Calculated properties

- Cs2O2Sr (space group No. 72): r2SCAN volume of the unit cell (Z = 4) 538.8 Å³
- Ag3RbS2 (space group No. 12): PBE cell volume 575.8 Å³, number of atoms in the cell 24
- Zr4GaZnC2 (space group P-6m2): HSE06 unit-cell volume 136.4 Å³, number of formula units Z 1
- rock-salt SY: PET-OMat-S (machine-learned potential) unit-cell volume (8 atoms) 168.8 Å³
- Hg10PbS8Se4Tc (space group No. 1): r2SCAN+rVV10 unit cell volume (24 atoms) 639.1 Å³, volume per atom 26.63 Å³
- SrAuSi (space group P-6m2): HSEsol volume of the conventional unit cell 71.65 Å³, number of formula units Z 1
- AgNi2Si4 (space group No. 166): r2SCAN cell volume (hexagonal axes) 298.0 Å³, number of formula units Z 3
- Gd2HfOs6 (space group R-3m): r2SCAN unit cell volume (hexagonal axes) 948.2 Å³, number of atoms in the cell 54
- CaGa2La2Ni4 (space group No. 12): MACE-MPA-0 (machine-learned potential) volume of the unit cell (Z = 2) 353.9 Å³
- kesterite Cu2Se4SnZn: MACE-MPA-0 (machine-learned potential) unit cell volume (Z = 2) 383.2 Å³, volume per atom 23.95 Å³
- GeK2MgSe4 (space group No. 121): MS-B86bl unit cell volume (Z = 2) 469.9 Å³
- La2RhY (space group No. 63): r2SCAN volume of the unit cell 480.6 Å³, number of formula units Z 4
- alpha-MnSe (space group No. 225): r2SCAN unit-cell volume (Z = 4) 159.5 Å³
- Al8Fe4La (space group No. 139): r2SCAN unit cell volume 397.3 Å³, number of atoms in the cell 26
- CoPdSi4 (space group R-3m): PET-OMat-S (machine-learned potential) (remark: doubtful: it relaxed to a cell whose proportions differ from the given one's by over 8%) cell volume (hexagonal axes) 520.6 Å³, number of formula units Z 6, volume per atom 14.46 Å³
- MoCuAl10 (space group R-3): PBEsol volume of the unit cell (hexagonal axes, 36 atoms) 552.5 Å³
- Cd4S3Se (space group Pm): HSE06 unit cell volume 211.1 Å³, number of formula units Z 1
- Ag2LiAsSe4 (space group I-4): PBEsol cell volume V (16 atoms) 390.3 Å³, volume per atom 24.40 Å³
- As3CdKO6 (space group No. 143): r2SCAN unit-cell volume 189.1 Å³, number of formula units Z 1, volume per atom 17.19 Å³
- Pt3S3Se2Te (space group No. 156): HSE06+D3(BJ) volume of the unit cell (Z = 1) 165.1 Å³
- Ga3Pt2Sn (space group No. 160): PET-MAD-S 1.6 (machine-learned potential) conventional cell volume (hexagonal axes, 18 atoms) 336.6 Å³, volume per atom 18.70 Å³
- Hg2U (space group No. 191): r2SCAN conventional cell volume (3 atoms) 69.61 Å³, volume per atom 23.20 Å³
- Pd2YZn5 (space group No. 12): PET-MAD-S 1.6 (machine-learned potential) unit cell volume 270.7 Å³, number of formula units Z 2
- Sc4CSeS2 (space group Cccm): r2SCAN+D3(BJ)-ATM unit cell volume 547.8 Å³, number of atoms in the cell 32
- cubic AlPt3: PBE unit cell volume (4 atoms) 60.13 Å³, volume per atom 15.03 Å³
- Sc2Mg2Rh3 (space group R-3m): r2SCAN cell volume V (hexagonal axes) 373.6 Å³, number of atoms in the cell 21, volume per atom 17.79 Å³
- AgAu2Zn (space group No. 65): PET-OMAD-S (machine-learned potential) unit cell volume 128.7 Å³, number of atoms in the cell 8
- Pd4Pt3In (space group C2/m): r2SCAN volume of the conventional unit cell (Z = 2) 248.8 Å³
- CsGe4LaRh4 (space group No. 129): r2SCAN volume of the conventional unit cell (20 atoms) 439.8 Å³, volume per atom 21.99 Å³
- Al4Rh2Ru (space group No. 160): r2SCAN unit cell volume (hexagonal axes, 21 atoms) 302.5 Å³
- C4GeSi3 (space group No. 25): rev-vdW-DF2 unit-cell volume 90.87 Å³, number of formula units Z 1
- CaLiMgPd13Si2 (space group No. 99): r2SCAN volume of the unit cell 278.8 Å³, number of atoms in the cell 18